Computed values

| Formula | Space group | Theory | Result | lab value |
|---|---|---|---|---|
| Ta4InGaC2 | P-6m2 | r2SCAN | energy above hull (E_hull) 32 meV atom⁻¹; E_coh 7.06 eV per atom; DOS at EF 0.39 per eV per atom; bare linear specific-heat coefficient γb 7.44 mJ/(mol K²); volumetric mass density 13.05 g/cm³; formation enthalpy with spin-orbit coupling -0.521 eV per atom | - |
| Al7C3N3 | #186 | r2SCAN | energy above hull (E_hull) 110 meV atom⁻¹; E_coh 5.56 eV per atom; DOS at EF 0.10 per eV per atom; bare linear specific-heat coefficient γb 3.0 mJ/(mol K²); volumetric mass density 3.08 g/cm³ | density = 3.102 g/cm³ (X-ray density, X-ray diffraction) |
| BaSrZnGe | #216 | r2SCAN | energy above hull (E_hull) 128 meV atom⁻¹; E_coh 2.73 eV per atom; DOS at EF 0.06 per eV per atom; bare linear specific-heat coefficient γb 0.56 mJ/(mol K²); volumetric mass density 4.88 g/cm³ | - |
| ordered CdTe0.5S0.5 | #160 | r2SCAN+rVV10 | vibrational entropy at 50 K 18.4 J/(mol K); vibrational entropy at 100 K 38.4 J/(mol K); vibrational entropy at 200 K 67.0 J/(mol K); vibrational entropy at 298 K 85.6 J/(mol K); vibrational entropy at 600 K 119.6 J/(mol K); vibrational entropy at 1000 K 145.0 J/(mol K) | - |